KTaCl6 (C2/c) by r2SCAN+rVV10 shifted to the HSE06 gap → RI at 589 nm (close to the ab-plane normal) 2.03, n (E ∥ b, λ = 589 nm) 2.03, 589 nm refractive index along an indicatrix axis inclined at 6° to a 2.05
C12H12FN5O3 (P-1) by r2SCAN+rVV10 shifted to the HSE06 gap → n(589 nm) at 37° from the b axis 1.49, 589 nm refractive index along an indicatrix axis inclined at 24° to a 1.93, n(589 nm) at 55° from the b axis 2.03
Ga2TlRbBr8 (R-3) by r2SCAN+rVV10 shifted to the HSE06 gap → n(E ⊥ c) at 589 nm 1.91, index of refraction for c-polarized light (589 nm) 1.89
Ag2CaBaP2 (P-3m1) by r2SCAN shifted to the HSE06 gap → n(E ⊥ c) at 589 nm 4.11, index of refraction for c-polarized light (589 nm) 3.73
paraelectric SbSI (Pnma) by r2SCAN+rVV10 shifted to the HSE06 gap → refractive index along the a axis at 589 nm 3.06, n (E ∥ b, λ = 589 nm) 4.04, index of refraction for c-polarized light (589 nm) 3.71; vs experiment: SbSI (phase not stated): refractive index = 3.8 (single crystal, greatest principal value, typical value), refractive index = 2.7 (single crystal, least principal value, typical value)
PtTl2Te3O12 (R-3m) by r2SCAN shifted to the HSE06 gap → n(E ⊥ c) at 589 nm 2.19, index of refraction for c-polarized light (589 nm) 2.24
Fe2BaSe3 (Pmc21) by r2SCAN+rVV10 shifted to the HSE06 gap → refractive index along the a axis at 589 nm 4.33, n (E ∥ b, λ = 589 nm) 4.09, index of refraction for c-polarized light (589 nm) 3.04
CsMnCmSe3 (Cmcm) by r2SCAN+rVV10 shifted to the HSE06 gap → refractive index along the a axis at 589 nm 2.50, n (E ∥ b, λ = 589 nm) 2.28, index of refraction for c-polarized light (589 nm) 2.55
TaCrO4 (P21/c) by r2SCAN+U shifted to the HSE06 gap → n at 589 nm along the indicatrix axis 25° from the crystallographic c axis 2.23, n (E ∥ b, λ = 589 nm) 2.24, 589 nm refractive index along an indicatrix axis inclined at 50° to a 2.38
InS (R3m) by r2SCAN shifted to the HSE06 gap → n(E ⊥ c) at 589 nm 4.46, index of refraction for c-polarized light (589 nm) 4.58
PuBr2Cl5 (C2/m) by r2SCAN+rVV10 shifted to the HSE06 gap → n (E ∥ b, λ = 589 nm) 2.09, refractive index at 589 nm normal to the bc plane 2.27, index of refraction for c-polarized light (589 nm) 3.11
trigonal Mo2ZrO8 (P-31c) by r2SCAN+rVV10 shifted to the HSE06 gap → n(E ⊥ c) at 589 nm 2.09, index of refraction for c-polarized light (589 nm) 2.14